Calculations on SrCaSi in P-62m with DFT (r2SCAN) yield a cell volume of 273.1 Å³ and a number of atoms in the cell of 9.
With DFT (r2SCAN), we obtain for LaIrCl in P3̄m1 a cell volume of 168.1 Å³ and a number of formula units Z of 2.
With DFT (r2SCAN), we obtain for La₂NiGaSb₄ in P4̄m2 a cell volume (8 atoms) of 203.9 Å³ and a volume per atom of 25.48 Å³.
Calculations on Zr₂Ir₃Al₂ in R3̄m with DFT (r2SCAN) yield a cell volume (hexagonal axes) of 366.3 Å³ and a number of formula units Z of 3.
With HISS, we obtain for LAO in Imma a cell volume (20 atoms) of 214.8 Å³.
With r2SCAN+rVV10, we obtain for K₂NaAu in Cmcm a cell volume of 633.8 Å³ and a number of atoms in the cell of 16.
Calculations on HfTi₂B₂C₂ in R3̄m with DFT (r2SCAN) yield a cell volume (hexagonal axes) of 212.9 Å³ and a number of atoms in the cell of 21.
Calculations on NdOH in P2₁/m with DFT (r2SCAN) yield a cell volume (12 atoms) of 159.1 Å³.
With r2SCAN+rVV10, we obtain for NbIn in I4/mmm a cell volume of 337.0 Å³ and a number of atoms in the cell of 16.
Calculations on NiCoSi₂ in P4/mmm with PET-OMat-S (machine-learned potential) yield a cell volume (Z = 1) of 43.78 Å³.
With MACE-MPA-0 (machine-learned potential), we obtain for Sn5Ge10C in P3m1 a cell volume of 409.8 Å³ and a number of atoms in the cell of 16.
With BEEF-vdW, we obtain for Pu2BiSb in P4/mmm a cell volume of 132.5 Å³ and a number of atoms in the cell of 4.
Calculations on MgAg₂GeS₄ in I4̄2m with SevenNet-l3i5 (machine-learned potential) yield a cell volume of 368.1 Å³ and a number of formula units Z of 2.
With PET-MAD-S 1.6 (machine-learned potential), we obtain for Si₅C₄Ge in I4̄m2 a cell volume of 239.0 Å³ and a number of atoms in the cell of 20.
With MACE-MPA-0 (machine-learned potential), we obtain for HfGeSi₂O₈ in Immm a cell volume (Z = 2) of 229.1 Å³.
With MACE-MPA-0 (machine-learned potential), we obtain for B-type gadolinia a cell volume (Z = 6) of 442.8 Å³ and a volume per atom of 14.76 Å³.
With r2SCAN+U, we obtain for Cu₄O(SeO₃)₃ in P1̄ a cell volume of 487.9 Å³, a number of formula units Z of 2 and a volume per atom of 14.35 Å³.
Calculations on Pt3GeSi in Cmcm with DFT (r2SCAN) yield a cell volume of 310.3 Å³ and a number of atoms in the cell of 20.
Calculations on Ge in P43212 with DFT-PBEsol yield a cell volume of 245.4 Å³, a number of atoms in the cell of 12 and a volume per atom of 20.45 Å³.
Calculations on chalcopyrite magnesium silicon arsenide with MACE-MPA-0 (machine-learned potential) yield a cell volume (Z = 4) of 384.7 Å³.
With DFT (LDA), we obtain for GeSb₂Se₄ in I4̄m2 a cell volume of 359.2 Å³, a number of formula units Z of 2 and a volume per atom of 25.66 Å³.
With DFT (r2SCAN), we obtain for Ca₂ZnAl₆ in C2/m a cell volume of 359.5 Å³ and a number of atoms in the cell of 18.
Calculations on TaMo₃S₈ in P6̄m2 with vdW-DF-cx yield a cell volume of 215.2 Å³ and a number of formula units Z of 1.
Calculations on Li₃Zn in Fm3̄m with DFT-PBEsol yield a cell volume (Z = 4) of 253.7 Å³ and a volume per atom of 15.86 Å³.